First-principles data

At the r²SCAN+rVV10 level, the orthorhombic pentafluorophenylsilver(310) surface in Cmcm (top layer F (out of C2F2), then F (out of C2F2), C, CF (out of C2F), F, C (out of C2F), F, C2F (out of C2F2), C, 2 Ag, C, C2F (out of C2F2) and C) shows an outward displacement of the outermost F atoms relative to the slab centre of 0.01 angstrom.

According to DFT-r2SCAN, the (10-11) surface of NbFe6Ge6 in P6/mmm (ending in 2 Ge over 3 Fe) has an outward displacement of the outermost Ge atoms relative to the slab centre of 0.02 angstrom.

According to DFT-r2SCAN, the (100) surface of CdPd3O4 in Pm-3n (ending in half a plane of CdPd2 over PdO4) has an outward displacement of the outermost Cd atoms relative to the slab centre of -0.26 angstrom and an outward displacement of the outermost Pd atoms relative to the slab centre of -0.73 angstrom.

According to DFT-r2SCAN, the monoclinic ZnBe2Te3(010) surface in Cc (top layer ZnBeTe, then Te) has an outward displacement of the outermost Zn atoms relative to the slab centre of -0.50 angstrom, an outward displacement of the outermost Be atoms relative to the slab centre of -0.53 angstrom and an outward displacement of the outermost Te atoms relative to the slab centre of 0.12 angstrom.

According to DFT-r2SCAN, the monoclinic La2RhGa(100) surface in P21/m (top layer Ga, then La) has an outward displacement of the outermost Ga atoms relative to the slab centre of -0.21 angstrom.

At the DFT-r2SCAN level, the (100) surface plane of tetragonal potassium tetrafluoroargentate(III) in I4/mcm (top layer 2 F, then KAg) shows an outward displacement of the outermost F atoms relative to the slab centre of -0.10 angstrom.

At the r²SCAN+rVV10 level, the (0001) surface of HfTi2Te6 in P-31m (ending in 3 Te over HfTi2) shows an outward displacement of the outermost Te atoms relative to the slab centre of 0.04 angstrom.

According to DFT-r2SCAN, the orthorhombic MgZn3Ga2(121) surface in Immm (top layer Zn, then Zn and 2 Ga) has an outward displacement of the outermost Zn atoms relative to the slab centre of -0.70 angstrom.

At the DFT-r2SCAN level, the (110) surface plane of foordite (tin niobate) (top layer O, then Sn, half a plane of O, Nb, 2 O and O) shows an outward displacement of the outermost O atoms relative to the slab centre of -0.65 angstrom.

At the r²SCAN+rVV10 level, the (201) surface of Ca3YSe4 in Cmmm (ending in Ca3YSe4 over Ca3YSe4) shows an outward displacement of the outermost Se atoms relative to the slab centre of 0.09 angstrom, an outward displacement of the outermost Y atoms relative to the slab centre of -0.22 angstrom and an outward displacement of the outermost Ca atoms relative to the slab centre of -0.08 angstrom.

According to DFT-r2SCAN, the monoclinic Ge2SiO6(110) surface in C2/c (top layer O, then Ge) has an outward displacement of the outermost O atoms relative to the slab centre of -0.50 angstrom.

At the DFT-r2SCAN level, the orthorhombic La2Rh3Sn5(101) surface in Ibam (top layer Rh, then Sn) shows an outward displacement of the outermost Rh atoms relative to the slab centre of -0.70 angstrom.

According to DFT-r2SCAN, the tetragonal Li2AuSn2(101) surface in I41/amd (top layer Sn, then Li) has an outward displacement of the outermost Sn atoms relative to the slab centre of -1.19 angstrom.

At the DFT-r2SCAN level, the orthorhombic Ca3Cu4Si4(100) surface in Immm (top layer Ca3Cu4Si4, then Ca3Cu4Si4) shows an outward displacement of the outermost Cu atoms relative to the slab centre of -0.20 angstrom.

At the r²SCAN+rVV10 level, the (101) surface of Ba2As in I4/mmm (ending in half a plane of Ba over Ba and As) shows an outward displacement of the outermost Ba atoms relative to the slab centre of 0.06 angstrom.

At the DFT-r2SCAN level, the tetragonal LaNi2Sn2(101) surface in P4/nmm (top layer La, then NiSn) shows an outward displacement of the outermost La atoms relative to the slab centre of -0.35 angstrom.

At the r²SCAN+U level, the tetragonal strontium nickel molybdate(101) surface (top layer half a plane of Ni, then O) shows an outward displacement of the outermost Ni atoms relative to the slab centre of -0.50 angstrom.

At the DFT-r2SCAN level, the orthorhombic Sc4GeS2(130) surface in Cmcm (top layer ScGe, then 2 Sc) shows an outward displacement of the outermost Ge atoms relative to the slab centre of 0.06 angstrom and an outward displacement of the outermost Sc atoms relative to the slab centre of -0.28 angstrom.

According to DFT-r2SCAN, the L12 Cu3Al(110) surface in Pm-3m (top layer half a plane of CuAl, then 2 Cu) has an outward displacement of the outermost Al atoms relative to the slab centre of -0.12 angstrom and an outward displacement of the outermost Cu atoms relative to the slab centre of -0.15 angstrom.

At the DFT-r2SCAN level, the enargite-type Cu3SbS4(010) surface (top layer CuSbS, then S) shows an outward displacement of the outermost S atoms relative to the slab centre of -0.19 angstrom, an outward displacement of the outermost Sb atoms relative to the slab centre of 0.29 angstrom and an outward displacement of the outermost Cu atoms relative to the slab centre of -0.63 angstrom.

At the DFT-r2SCAN level, the rhombohedral Cu2NiMn3O8(0001) surface in R-3m (top layer half a plane of Ni, then Cu) shows an outward displacement of the outermost Ni atoms relative to the slab centre of -0.16 angstrom.

At the r²SCAN+U level, the monoclinic trititanium pentoxide(20-1) surface in C2/m (top layer O, then Ti2O2) shows an outward displacement of the outermost O atoms relative to the slab centre of 0.06 angstrom.

According to DFT-r2SCAN, the (001) surface of Ba4B2ON4 in Cmce (ending in Ba over 2 N) has an outward displacement of the outermost Ba atoms relative to the slab centre of -0.24 angstrom.

At the DFT-r2SCAN level, the orthorhombic LiLa4CuO8(110) surface in Cmmm (top layer half a plane of Li, then La) shows an outward displacement of the outermost Li atoms relative to the slab centre of -0.32 angstrom.

At the DFT-r2SCAN level, the o-zirconium(IV) nitride(101) surface (top layer ZrN, then N) shows an outward displacement of the outermost N atoms relative to the slab centre of -0.07 angstrom and an outward displacement of the outermost Zr atoms relative to the slab centre of -0.36 angstrom.

At the r²SCAN+U level, the NaCrSi2O6 pyroxene(110) surface (top layer O, then CrO) shows an outward displacement of the outermost O atoms relative to the slab centre of 0.05 angstrom.

According to DFT-r2SCAN, the monoclinic Na2RuO3(111) surface in C2/c (top layer O, then O) has an outward displacement of the outermost O atoms relative to the slab centre of -0.02 angstrom.

According to DFT-r2SCAN, the orthorhombic SrPdIn2(010) surface in Cmcm (top layer Sr, then 2 In) has an outward displacement of the outermost Sr atoms relative to the slab centre of -0.20 angstrom.

At the r²SCAN+rVV10 level, the (0001) surface of BaMg2Sb2 in P-3m1 (ending in half a plane of Ba over Sb) (remark: The ionisation energy lies outside the usual range, so it may be wrong) shows an outward displacement of the outermost Ba atoms relative to the slab centre of -0.46 angstrom.

According to DFT-r2SCAN, the monoclinic Hf3Sn2S8(100) surface in C2/m (top layer Sn, then 4 S) has an outward displacement of the outermost Sn atoms relative to the slab centre of -0.98 angstrom.

At the DFT-r2SCAN level, the (101) surface of BaLa2Ta2N6 in I4/mmm (ending in half a plane of Ba over N) shows an outward displacement of the outermost Ba atoms relative to the slab centre of -0.04 angstrom.

At the DFT-r2SCAN level, the (10-10) surface of Mg3PdAu2Ga3 in P-62m (ending in Mg over Au) shows an outward displacement of the outermost Mg atoms relative to the slab centre of -0.02 angstrom.